formula, space group, case, functional, remark, result
FrAu3Se2, "P-3m1, #164", -, r2SCAN+rVV10, -, electron DOS effective mass 0.66 m_e; Nc at room temperature 1.3e+19 cm^-3; energy of the next conduction band above the lowest one 0.83 eV; hole effective mass 0.70 m_e; density of states effective mass of holes 1.3 m_e; VB effective density of states at room temperature 3.6e+19 cm^-3
AgCrTiS4, "I212121, #24", -, r2SCAN, -, K0 85 GPa
Mg6InGa5, "C2/m, #12", "(010) face, 19.3 Å thick film", HSEsol, doubtful: it includes the strain energy of another functional's geometry, surface energy γ 0.82 J m⁻²
Cs2BeSnTe4, Fddd, -, r2SCAN+rVV10, -, Te 5s-band center vs. VBM (occupied states) -10.18 eV; n(Te 5p) per atom summed over filled states 4.6; Te 5p-band center vs. VBM (occupied states) -1.54 eV
Ga0.75In0.25TaO4, "P2/c, #13", random mixed crystal, HSE06, -, "energy of the lowest conduction band near the k-point (0.29, 0.49, 0.35) above the valence-band top 5.39 eV; band gap to the lowest conduction band at (0, 0.5, 0) on the Brillouin zone boundary 5.59 eV"
PdIn, "P63/mmc, #194", at the lattice parameters of AuIn, HSE06, without LO-TO splitting, highest-frequency Γ mode without LO–TO splitting 167 cm⁻¹
Ba3Y4O9, "R3, #146", (11-26) face, r2SCAN, -, surface energy γ 1.09 J m⁻²
cubic perovskite-structured KTaO3 (110)/TiN (001) interface, -, -, r2SCAN+rVV10, this method failed a lab check: a work of adhesion's change between two substrates, reversible work per unit area to separate the interface into two free surfaces 0.930 J m⁻²; W_adh (upper limit 2 × metal surface energy) 0.932 J m⁻²; wetting angle θ 119 deg
Ra4Ce3O10, "I4/mmm, #139", -, r2SCAN, -, mean Bader charge on radium atoms 1.60 e; mean Bader charge on cerium atoms 2.30 e; mean Bader charge on oxygen atoms -1.33 e
RbGa2I8, "C2/m, #12", -, r2SCAN+rVV10, -, mean Bader charge on rubidium atoms 0.86 e; mean Bader charge on gallium atoms 1.04 e; mean Bader charge on iodine atoms -0.37 e
Bi3O2Se3, "I4/mmm, #139", -, r2SCAN + spin-orbit coupling, "The undoped crystal's own electrons and holes change the coefficient by 10 μV/K or more up to 10¹⁹ per cm³ at 300 K, up to 10²⁰ at 600 K and up to 10²⁰ at 900 K, and the second set's often at heavier doping and lower temperature too. Those values, of which some even have their sign reversed, hang on the gap, and on giving electrons and holes the same relaxation time. r2SCAN usually makes a gap too narrow", undoped Seebeck coefficient at room temperature in the density-of-states scattering model -303 uV/K; undoped Seebeck coefficient at 600 K in the density-of-states scattering model -180 uV/K; undoped Seebeck coefficient at 900 K in the density-of-states scattering model -133 uV/K
Ba2FeO3F, "P4/nmm, #129", 300 K, r2SCAN+U, -, frequency below which phonons contribute 50% of κL 56 cm⁻¹; frequency below which phonons contribute 90% of κL 271 cm⁻¹
Ca2Fe3RuSi4, "P1, #1", (001) face, r2SCAN, -, surface energy γ 1.43 J m⁻²
CaThNb2O8, "C2, #5", -, HSE06, -, calculated VBM–CBM gap 5.32 eV
Y8CTe4S3, "R-3m, #166", -, HSE06, -, calculated VBM–CBM gap 0.00 eV
ordered Hg0.8Cd0.2Te, "P3m1, #156", -, r2SCAN+rVV10, -, cell volume per atom 34.8 Å^3/atom
SrPt4Bi12, "Im-3, #204", -, r2SCAN+rVV10, "metallic, and in good metals electrons carry most of the heat", Pugh's ratio B/G 4.15; longitudinal sound velocity vL 2.96 km s⁻¹; shear sound velocity 1.26 km s⁻¹; Debye velocity 1.43 km s⁻¹; Debye temperature 139 K; glass limit of κ_lat 0.32 W/mK
CdZr2TeO8, Cmmm, -, r2SCAN, -, Te–O nearest-neighbor distance 1.92 Å; Zr–O nearest-neighbor distance 2.03 Å; Cd–O nearest-neighbor distance 2.16 Å
Fe2Pt2Cu, "C2/m, #12", -, r2SCAN, -, mean Bader atomic volume of iron 10.4 Å^3; mean Bader atomic volume of platinum 18.1 Å^3; mean Bader atomic volume of copper 11.1 Å^3
laitakarite (Bi4Se3), -, hole transport, r2SCAN + spin-orbit coupling, "The undoped crystal's own electrons and holes change the coefficient by 10 μV/K or more up to 10²⁰ per cm³ at 300 K, up to 10²⁰ at 600 K and up to 10²¹ at 900 K, and the second set's often at heavier doping and lower temperature too. Those values, of which some even have their sign reversed, hang on the overlap, and on giving electrons and holes the same relaxation time. r2SCAN can close a real gap. HSE06 gives these bands no gap", Seebeck coefficient α for a doping density of 1e+18/cm³ at room temperature -49 uV/K; Seebeck coefficient α for a doping density of 1e+19/cm³ at room temperature -49 uV/K; Seebeck coefficient α for a doping density of 1e+20/cm³ at room temperature -41 uV/K; Seebeck coefficient α for a doping density of 1e+21/cm³ at room temperature 16 uV/K
CoPd9Au2, "P4/mmm, #123", -, r2SCAN, -, density of states at the Fermi energy including spin-orbit interaction 0.93 per eV per atom
Rb5AgO2Te, "P4/mmm, #123", -, PBEsol, -, E_form -0.98 eV/atom
FePd2Pt, Fmmm, -, vdW-DF-cx, -, electronic density of states near the Fermi level (within about 0.4 eV) 1.027 states/eV per atom; spin polarisation near the Fermi level -29.71 %; maximum atom-resolved spin moment 3.195 μ_B
Cs3SiF7, "P4/mbm, #127", hole transport, r2SCAN + spin-orbit coupling, -, highest power factor normalised by the relaxation time at room temperature 36 ×10¹⁰ W/(m K² s); highest power factor normalised by the relaxation time at 600 K 46 ×10¹⁰ W/(m K² s); highest power factor normalised by the relaxation time at 900 K 48 ×10¹⁰ W/(m K² s)
CaNi5Ga2, "Immm, #71", -, r2SCAN, -, orbital-resolved DOS at EF for Ca 3d (eV⁻¹ per Ca atom) 0.19; orbital-resolved DOS at EF for Ni 3d (eV⁻¹ per Ni atom) 0.43; orbital-resolved DOS at EF for Ga 4s (eV⁻¹ per Ga atom) 0.058; orbital-resolved DOS at EF for Ga 4p (eV⁻¹ per Ga atom) 0.24
lithium ytterbium polyphosphate, "C2/c, #15", 600 K, r2SCAN, -, lattice thermal conductivity along the a axis within a single 100 nm grain 1.3 W/mK; b-axis κph within one 100 nm crystallite 1.4 W/mK; c-axis κph within one 100 nm crystallite 1.1 W/mK
Pd3PtIn4, "R3, #146", -, r2SCAN, -, n(Pd 4d) per atom summed over filled states 9.4; occupied Pd 4d band center relative to the Fermi level -3.05 eV; n(Pt 5d) per atom summed over filled states 9.1; occupied Pt 5d band center relative to the Fermi level -3.23 eV; n(In 5s) per atom summed over filled states 1.0; occupied In 5s band center relative to the Fermi level -6.13 eV
Ca2Pt4Al3Sn, "P-4m2, #115", -, r2SCAN, -, wavelength of the dip in reflectivity 540 nm; reflectance at the local minimum of the reflection spectrum 58 %
Hf4AuGa3, Pmm2, -, r2SCAN, -, electronic density of states at the Fermi level N(EF) 0.65 per eV per atom
LaYIn4, Imm2, -, r2SCAN, -, ρλ product along the least favorable axis 27.6 ×10⁻¹⁶ Ω m²; current spin polarization 11 %
Fr2NaNpCl6, "Fm-3m, #225", -, r2SCAN+U, -, opposite-spin valence band edge below the VBM 2.37 eV; spin splitting between the conduction band edges 0.69 eV
Pd4Ag3Au2, C2/m, -, r2SCAN, -, Pd–Ag nearest-neighbor distance 2.79 Å; first-neighbor distance r(Pd–Pd) 2.79 Å; Pd–Au nearest-neighbor distance 2.81 Å